| formula | space group | system | theory | remark | result |
|---|---|---|---|---|---|
| Ti2Pd2AlSb | Ama2 | at 2.5 GPa | HSE | - | unit-cell parameter a 8.487 angstrom; b 8.517 angstrom; unit cell dimension c 12.03 angstrom; calculated density 6.988 g/cm^3; avg. NN distance r_NN 2.550 angstrom; average distance from the Al site to its 4 nearest neighbors 2.571 angstrom |
| InAsS₄ | I-4 | As on the In site, in the growth that favours it most | r²SCAN+rVV10 with HSE06 band edges | - | defect formation energy at mid-gap 0.75 eV |
| PbTe₅O₁₁ | C2/c | - | r²SCAN | - | NN Te–O separation 1.84 angstrom; NN Pb–O separation 2.45 angstrom |
| bismuth scandium tantalum oxide (BiSc₂TaO₈) | Cmmm | - | r²SCAN | - | calculated minimum direct energy gap 0.91 eV; bandgap calculated with spin–orbit coupling (SOC) 0.95 eV |
| 4H-SiC | - | complex formed by a P-for-Si substitution and a vanadium-for-Si substitution | HSE | at or just beyond a band edge in HSE06 | ε(0/−1) − E_v 3.22 eV; E_c − ε(0/−1) -0.08 eV |
| TiCoPtCu intermetallic | Pmmm | - | r²SCAN | - | largest on-site spin moment (sphere-integrated) 1.02 μB |
| barium thulium oxide (Ba₃Tm₄O₉) | R32 | - | r²SCAN | - | position of the strongest Raman peak 164 1/cm; ⟨ε_∞⟩ 3.92 |
| Sr₆YRh(BO₃)₆ (3-2-12) surface | R-3 | outermost layer O, subsurface O, O and O, from the bulk band edges | r²SCAN | - | surface electron affinity (EA) 2.53 eV |